r²SCAN+rVV10 predicts that ZrCu2Cs2S4 (C222) has a volume of the conventional unit cell of 457.2 Å³, a number of atoms in the cell of 18 and a volume per atom of 25.40 Å³.

rigid-ion Morse (force field) gives Zn3MgO4 (P3m1) a volume of the conventional unit cell of 93.88 Å³, a number of formula units Z of 1 and a volume per atom of 11.73 Å³.

r2SCAN gives Cu3LaO6 (P2_1/m) a volume of the conventional unit cell of 242.2 Å³ and a number of atoms in the cell of 20.

r2SCAN gives β-quartz GeO2 a volume of the conventional unit cell (Z = 3) of 147.8 Å³.

PBEsol predicts that GeS2 (I-42d) has a volume of the conventional unit cell of 281.2 Å³ and a number of formula units Z of 4.

r2SCAN gives B1 InP a volume of the conventional unit cell of 166.0 Å³, a number of atoms in the cell of 8 and a volume per atom of 20.75 Å³.

EAM (force field) gives TiW4 (I4/m) a volume of the conventional unit cell of 161.7 Å³ and a number of formula units Z of 2.

PBEsol gives AlB2-type VB2 a volume of the conventional unit cell of 23.02 Å³ and a number of formula units Z of 1.

PBE predicts that OsReHf (Cmcm) has a volume of the conventional unit cell (Z = 8) of 409.7 Å³.

PBE gives α-AlF3 a volume of the conventional unit cell (hexagonal axes) of 278.8 Å³ and a number of formula units Z of 6.

PBE gives HgUSe (I4/mmm) a volume of the conventional unit cell of 292.0 Å³ and a number of formula units Z of 4.

r²SCAN+U predicts that Mn7SmO12 (Im-3) has a volume of the conventional unit cell (40 atoms) of 413.6 Å³ and a volume per atom of 10.34 Å³.

PET-OMat-S (machine-learned potential) predicts that In2Cu2AgNi (P3m1) has a volume of the conventional unit cell of 94.67 Å³ and a number of formula units Z of 1.

PBE gives Sc2InGaN4 (P3m1) a volume of the conventional unit cell of 114.1 Å³ and a number of atoms in the cell of 8.

r2SCAN gives Pt3Y2Si (P-1) a volume of the conventional unit cell of 230.8 Å³ and a number of formula units Z of 2.

PBEsol gives ordered Ta2W0.5Mo0.5Pt (Amm2) a volume of the conventional unit cell of 263.6 Å³ and a number of atoms in the cell of 16.

r2SCAN gives Cu2CoTa (Pmmn) a volume of the conventional unit cell (Z = 2) of 100.7 Å³.

r²SCAN+U predicts that CdCuF4 (I4/mcm) has a volume of the conventional unit cell (24 atoms) of 292.1 Å³.

PBE predicts that β-MoSi2 (P6222) has a volume of the conventional unit cell (Z = 3) of 121.7 Å³ and a volume per atom of 13.53 Å³.

PET-OMat-S (machine-learned potential) predicts that Ni6RhCoRu8 (Cm) has a volume of the conventional unit cell (Z = 2) of 404.2 Å³.

HSE06 gives Cd3MgBa2Sb4 (C222) a volume of the conventional unit cell of 620.8 Å³ and a number of formula units Z of 2.

PBEsol gives SnTiSi2O8 (Immm) a volume of the conventional unit cell of 228.9 Å³ and a number of atoms in the cell of 24.

PBEsol predicts that SnHf2O6 (Immm) has a volume of the conventional unit cell of 194.3 Å³ and a number of atoms in the cell of 18.

HSE06 gives spinel Rh2CoO4 a volume of the conventional unit cell (56 atoms) of 613.2 Å³.